First-principles data

[r2SCAN+rVV10] UPbBr6 (C2/c, #15): electrons per atom (filled shells, Pb 6s) = 2.0, band centre from the valence band top (filled shells, Pb 6s) = -7.06 eV, electrons per atom (filled shells, Pb 6p) = 1.3, electrons per atom (filled shells, U 6d) = 2.2, electrons per atom (filled shells, U 5f) = 2.8, band centre from the valence band top (filled shells, U 5f) = -0.73 eV
[r2SCAN] Sn7Mg12Sr2 (P-3, #147): electrons per atom (filled shells, Sn 5s) = 1.7, band centre from the Fermi level (filled shells, Sn 5s) = -7.70 eV, electrons per atom (filled shells, Sn 5p) = 4.5, band centre from the Fermi level (filled shells, Sn 5p) = -2.38 eV
[r2SCAN+rVV10] C12H10CoN6O6 (P21/c, #14): electrons per atom (filled shells, Co 3d) = 7.2, band centre from the valence band top (filled shells, Co 3d) = -1.76 eV, electrons per atom (filled shells, C 2p) = 2.3, band centre from the valence band top (filled shells, C 2p) = -6.45 eV, electrons per atom (filled shells, O 2p) = 4.8, band centre from the valence band top (filled shells, O 2p) = -4.96 eV
[r2SCAN+rVV10] SbAs2Se6 (C2/c): electrons per atom (filled shells, Sb 5s) = 1.8, band centre from the Fermi level (filled shells, Sb 5s) = -9.15 eV, electrons per atom (filled shells, Sb 5p) = 2.5, electrons per atom (filled shells, As 4s) = 1.9, band centre from the Fermi level (filled shells, As 4s) = -10.56 eV, electrons per atom (filled shells, As 4p) = 2.8
[r2SCAN] Pb5CuSe4O12Cl4 (C2/c, #15): electrons per atom (filled shells, Pb 6s) = 1.9, band centre from the valence band top (filled shells, Pb 6s) = -5.84 eV, electrons per atom (filled shells, Pb 6p) = 0.9, band centre from the valence band top (filled shells, Pb 6p) = -3.39 eV, electrons per atom (filled shells, Cu 3d) = 9.2, band centre from the valence band top (filled shells, Cu 3d) = -2.18 eV
[r2SCAN] ordered Ba0.2Sr0.8 (R-3m, #166): electrons per atom (filled shells, Ba 5p) = 6.0, band centre from the Fermi level (filled shells, Ba 5p) = -14.61 eV
[r2SCAN+rVV10] Nd2CeRb3Se6 (C2/m, #12): electrons per atom (filled shells, Rb 4p) = 6.0, band centre from the valence band top (filled shells, Rb 4p) = -11.65 eV, electrons per atom (filled shells, Ce 5d) = 1.7, electrons per atom (filled shells, Ce 4f) = 1.2, band centre from the valence band top (filled shells, Ce 4f) = -0.21 eV, electrons per atom (filled shells, Nd 5d) = 1.8
[r2SCAN+rVV10] C13H12Br2N2OZn (P-1, #2): electrons per atom (filled shells, N 2p) = 3.1, band centre from the valence band top (filled shells, N 2p) = -5.60 eV, electrons per atom (filled shells, H 1s) = 0.7, band centre from the valence band top (filled shells, H 1s) = -5.59 eV, electrons per atom (filled shells, Zn 3d) = 10, band centre from the valence band top (filled shells, Zn 3d) = -5.05 eV
[r2SCAN+rVV10] C12H10Cl2N6O8 (P-1, #2): electrons per atom (filled shells, N 2p) = 3.2, band centre from the valence band top (filled shells, N 2p) = -5.54 eV, electrons per atom (filled shells, Cl 3p) = 1.4, band centre from the valence band top (filled shells, Cl 3p) = -7.99 eV
[r2SCAN] HfFe4P2 (P42/mnm): electrons per atom (filled shells, Hf 5d) = 3.3, band centre from the Fermi level (filled shells, Hf 5d) = -3.28 eV, electrons per atom (filled shells, Fe 3d) = 6.8, band centre from the Fermi level (filled shells, Fe 3d) = -2.72 eV, electrons per atom (filled shells, P 3p) = 3.9, band centre from the Fermi level (filled shells, P 3p) = -5.43 eV
[r2SCAN+rVV10] EuGeBr4 (C2, #5): electrons per atom (filled shells, Br 4p) = 5.3, band centre from the valence band top (filled shells, Br 4p) = -4.66 eV
[r2SCAN] KBi(IO3)3(OH) (P-1): electrons per atom (filled shells, K 3p) = 6.0, band centre from the valence band top (filled shells, K 3p) = -11.05 eV, electrons per atom (filled shells, Bi 6s) = 1.8, band centre from the valence band top (filled shells, Bi 6s) = -7.69 eV, electrons per atom (filled shells, Bi 6p) = 1.2, band centre from the valence band top (filled shells, Bi 6p) = -4.02 eV
[r2SCAN] Y8CoIn3 (P63mc): electrons per atom (filled shells, In 5p) = 2.6, band centre from the Fermi level (filled shells, In 5p) = -1.73 eV
[r2SCAN] Al11ZnLaO19 (P63mc, #186): electrons per atom (filled shells, La 5d) = 1.1, band centre from the valence band top (filled shells, La 5d) = -2.40 eV, electrons per atom (filled shells, La 4f) = 0.2, band centre from the valence band top (filled shells, La 4f) = -1.46 eV, electrons per atom (filled shells, Zn 3d) = 9.9, band centre from the valence band top (filled shells, Zn 3d) = -3.71 eV
[r2SCAN] Zn2AuMgY4 (R-3m, #166): electrons per atom (filled shells, Y 4d) = 2.4, band centre from the Fermi level (filled shells, Y 4d) = -1.73 eV, electrons per atom (filled shells, Au 5d) = 9.5, band centre from the Fermi level (filled shells, Au 5d) = -5.21 eV, electrons per atom (filled shells, Zn 3d) = 9.9, band centre from the Fermi level (filled shells, Zn 3d) = -7.12 eV
[r2SCAN] Y2ZrRu (Imm2): electrons per atom (filled shells, Y 4d) = 2.1, band centre from the Fermi level (filled shells, Y 4d) = -1.53 eV, electrons per atom (filled shells, Zr 4d) = 3.0, band centre from the Fermi level (filled shells, Zr 4d) = -1.66 eV, electrons per atom (filled shells, Ru 4d) = 7.4, band centre from the Fermi level (filled shells, Ru 4d) = -2.20 eV
[r2SCAN+rVV10] CaRb6Br8 (R-3, #148): electrons per atom (filled shells, Rb 4p) = 6.0, band centre from the valence band top (filled shells, Rb 4p) = -9.06 eV, electrons per atom (filled shells, Br 4p) = 5.8, band centre from the valence band top (filled shells, Br 4p) = -0.76 eV
[r2SCAN] Cu5Ge (Cmmm): electrons per atom (filled shells, Cu 3d) = 9.8, band centre from the Fermi level (filled shells, Cu 3d) = -3.27 eV, electrons per atom (filled shells, Ge 4s) = 1.6, band centre from the Fermi level (filled shells, Ge 4s) = -9.13 eV, electrons per atom (filled shells, Ge 4p) = 3.4, band centre from the Fermi level (filled shells, Ge 4p) = -4.41 eV
[r2SCAN] Ga12Zn2Ag5 (C2/m, #12): electrons per atom (filled shells, Ga 4p) = 2.1, band centre from the Fermi level (filled shells, Ga 4p) = -3.79 eV
[r2SCAN] Ir3SmB2 (P6/mmm, #191): electrons per atom (filled shells, Sm 5d) = 2.2, band centre from the Fermi level (filled shells, Sm 5d) = -3.37 eV, electrons per atom (filled shells, Ir 5d) = 7.8, band centre from the Fermi level (filled shells, Ir 5d) = -3.69 eV, electrons per atom (filled shells, B 2p) = 2.5, band centre from the Fermi level (filled shells, B 2p) = -5.00 eV
[r2SCAN] CoGaGe (P4/nmm): electrons per atom (filled shells, Co 3d) = 8.0, band centre from the Fermi level (filled shells, Co 3d) = -1.97 eV, electrons per atom (filled shells, Ga 4s) = 1.1, band centre from the Fermi level (filled shells, Ga 4s) = -6.98 eV, electrons per atom (filled shells, Ga 4p) = 2.1, band centre from the Fermi level (filled shells, Ga 4p) = -4.63 eV
[r2SCAN] NiCoTi2 (P4/mmm, #123): electrons per atom (filled shells, Ti 3d) = 2.9, band centre from the Fermi level (filled shells, Ti 3d) = -2.35 eV, electrons per atom (filled shells, Co 3d) = 7.8, band centre from the Fermi level (filled shells, Co 3d) = -2.73 eV, electrons per atom (filled shells, Ni 3d) = 8.8, band centre from the Fermi level (filled shells, Ni 3d) = -2.59 eV
[r2SCAN+rVV10] BiSb2 (Cm, #8): electrons per atom (filled shells, Sb 5p) = 3.2, band centre from the Fermi level (filled shells, Sb 5p) = -3.07 eV
[r2SCAN+rVV10] NiCaSr (P21/m, #11): electrons per atom (filled shells, Ni 3d) = 9.1, band centre from the Fermi level (filled shells, Ni 3d) = -1.61 eV
[r2SCAN] SnErGe (Cmcm, #63): electrons per atom (filled shells, Er 5d) = 2.2, band centre from the Fermi level (filled shells, Er 5d) = -2.39 eV, electrons per atom (filled shells, Sn 5s) = 1.4, band centre from the Fermi level (filled shells, Sn 5s) = -7.28 eV, electrons per atom (filled shells, Sn 5p) = 2.6, band centre from the Fermi level (filled shells, Sn 5p) = -2.87 eV
[r2SCAN] 2H-Au: electrons per atom (filled shells, Au 5d) = 9.8, band centre from the Fermi level (filled shells, Au 5d) = -4.24 eV
[r2SCAN] Cu3Dy3Sb4 (I-43d, #220): electrons per atom (filled shells, Sb 5p) = 3.8, band centre from the valence band top (filled shells, Sb 5p) = -2.90 eV
[r2SCAN] NaLi3Ce2Se6 (C2/m): electrons per atom (filled shells, Ce 5d) = 2.2, electrons per atom (filled shells, Ce 4f) = 1.0, band centre from the valence band top (filled shells, Ce 4f) = -0.91 eV, electrons per atom (filled shells, Se 4p) = 4.7, band centre from the valence band top (filled shells, Se 4p) = -1.63 eV
[r2SCAN+rVV10] C10H28Cl2N2O2S2 (P-1, #2): electrons per atom (filled shells, N 2p) = 3.9, band centre from the valence band top (filled shells, N 2p) = -7.33 eV, electrons per atom (filled shells, S 3p) = 2.7, band centre from the valence band top (filled shells, S 3p) = -4.40 eV, electrons per atom (filled shells, Cl 3p) = 5.7, band centre from the valence band top (filled shells, Cl 3p) = -0.80 eV
[r2SCAN+rVV10] CdH2SBr2 (Cmc21, #36): electrons per atom (filled shells, Br 4p) = 5.6, band centre from the valence band top (filled shells, Br 4p) = -1.18 eV
[r2SCAN] BiSn5 (P6/mmm, #191): electrons per atom (filled shells, Bi 6p) = 3.0, band centre from the Fermi level (filled shells, Bi 6p) = -3.15 eV
[r2SCAN+rVV10] Fr5CuO2Te (P4/mmm): electrons per atom (filled shells, Cu 3d) = 9.5, band centre from the valence band top (filled shells, Cu 3d) = -2.00 eV, electrons per atom (filled shells, O 2p) = 5.3, band centre from the valence band top (filled shells, O 2p) = -2.22 eV, electrons per atom (filled shells, Te 5s) = 1.9, band centre from the valence band top (filled shells, Te 5s) = -10.34 eV